DFT results

Ta2CS2 in R3m
functional: r2SCAN+rVV10
unit cell volume (hexagonal axes): 247.0 Å³
number of formula units Z: 3
volume per atom: 16.47 Å³

SiGe in Fm-3m, no. 225
functional: DFT-PBE
unit cell volume (8 atoms): 144.2 Å³

Zn2TeSe in I-42d
functional: DFT-r2SCAN
unit cell volume: 408.1 Å³
number of formula units Z: 4

Ba3CoNb2O9 in P-3m1
functional: DFT-PBEsol
unit cell volume: 198.9 Å³
number of formula units Z: 1